Calculated properties

Task: estimate the DFT (r2SCAN) result for Ru2Ba3O8 (#166).
Answer: unit-cell volume (hexagonal axes, 39 atoms) 645.4 Å³

Task: estimate the DFT (PBEsol) result for Zn3As2O6 (#14).
Answer: unit-cell volume (Z = 4) 680.1 Å³

Task: estimate the GFN1-xTB (tight binding) result for In2GaAlN4 (P3m1).
Answer: unit-cell volume 119.9 Å³, number of atoms in the cell 8 and volume per atom 14.99 Å³

Q: What does hybrid DFT (HSE06) give for Cu3IrTi4 (#99)?
A: The unit-cell volume is 116.1 Å³ and the number of formula units Z is 1.

Q: What does DFT (LDA) give for Y3Pt2Zn (P4/mmm)?
A: The unit-cell volume (Z = 1) is 122.0 Å³.

Q: What does DFT (PBEsol) give for ordered Nb5Mo0.5W0.5 (#12)?
A: The unit-cell volume (24 atoms) is 410.3 Å³.

Task: estimate the DFT (r2SCAN) result for GaAl3Ca4As4O4 (#8).
Answer: unit-cell volume 595.9 Å³ and number of formula units Z 2

Task: estimate the optPBE-vdW result for BaRbAs (#194).
Answer: unit-cell volume (6 atoms) 212.4 Å³

Q: What does r²SCAN+U give for V2MnMg7O10 (#12)?
A: The unit-cell volume is 384.8 Å³, the number of atoms in the cell is 40 and the volume per atom is 9.620 Å³.

Task: estimate the PBE+D3(BJ) result for ordered Al0.5Ga0.5Te0.5Se0.5 (#6).
Answer: unit-cell volume 217.8 Å³ and number of atoms in the cell 8

Task: estimate the PET-OMAD-S+D3(BJ) (machine-learned potential) result for TiSeHBr (#160).
Answer: unit-cell volume (hexagonal axes, Z = 3) 184.2 Å³

Q: What does r²SCAN+U give for MnCoBi2O6 (#15)?
A: The unit-cell volume is 476.8 Å³ and the number of formula units Z is 4.

Task: estimate the DFT (r2SCAN) result for beta-MoB2 (#166).
Answer: unit-cell volume (hexagonal axes) 164.6 Å³ and number of atoms in the cell 18

Task: estimate the BLYP result for AgPd(IO3)3 (P-1) (remark: it relaxed far from the starting structure).
Answer: unit-cell volume 545.2 Å³, number of formula units Z 2 and volume per atom 19.47 Å³

Task: estimate the DFT (LDA) result for TiMoSe3Te (#11).
Answer: unit-cell volume (Z = 2) 252.0 Å³

Task: estimate the r²SCAN+U result for PuPb3Cs4Br12 (#12).
Answer: unit-cell volume 1648 Å³, number of atoms in the cell 40 and volume per atom 41.20 Å³